1. Ba2Mg6Al3 [P-62m]: r2SCAN electrons per atom (filled shells, Ba 5p) 6.0, band centre from the Fermi level (filled shells, Ba 5p) -13.64 eV, electrons per atom (filled shells, Al 3p) 3.5, band centre from the Fermi level (filled shells, Al 3p) -1.29 eV
2. triclinic TeSeF [P-1]: r2SCAN+rVV10 states at the Fermi level 0.039 per eV per atom
3. trigonal Au3In4Sb2 [P3m1], substitutional Zn impurity at the Au site (ZnAu) (next to 7 In and 1 Sb), 1 in 12: LDA (remark: doubtful: it includes the strain energy of another functional's geometry) substitution energy 0.83 eV
4. rutile SnO2 [P42/mnm], Ga on Sn's site next to Ga on Sn's site: HSE06 net spin moment (charge 0) 2 μB, net spin moment (charge -1) 1 μB, net spin moment (charge -2) 0 μB